DFT results

Formula & Symmetry & System & Method & Remark & Valence band maximum below the vacuum level [eV] \\
\hline
calcium ferrite-type magnesium aluminate & Pnma & (001) facet, top layer O, then O and Mg, from the bulk band edges & r²SCAN & - & 7.68 \\
Cs3H2F & I4/mmm & (110) facet, 9.2 Å thick & HSE06 & - & 3.66 \\
magnesium cyanamide & I-42d & (110) facet, 15.8 Å thick & vdW-DF2 & doubtful: the cells may differ in a second way, such as a distortion that only some of them made, so their differences needn't come from the stated change & 6.52 \\
BaSm2PtO5 & P4/mbm & (001) facet, top layer half a layer of O, then BaPt, from the bulk band edges & HSE06 & 4f levels left out & 5.37 \\
RbCON4H & P-1 & (010) facet, top layer Rb, then O, from the bulk band edges & r²SCAN & - & 4.42 \\
LaCuO2 & P6_3/mmc & (10-11) facet, top layer half a layer of La, then O, from the bulk band edges & HSE06 & - & 4.07 \\
ordered Sn0.5Ge0.5S0.75Se1.25 & Pm & sheet, N = 3 layers & HSE06+D3 & doubtful & 6.60 \\
SrMg5P4 & P-3m1 & (10-10) facet, top layer half a layer of SrMg, then Mg2P2, from the bulk band edges & r²SCAN & - & 3.33 \\
Ca2BN2Cl & Pnma & (100) surface & r²SCAN & - & 4.79 \\
LaAuO3 & P2_1/c & (010) facet & r²SCAN & - & 6.17 \\
NaBaGeTaO6 & F-43m & (110) facet & r²SCAN & - & 6.40 \\
Th3P4-type zirconium(IV) nitride & - & (110) facet, top layer half a layer of Zr, then ZrN, from the bulk band edges & HSE06 & - & 3.22 \\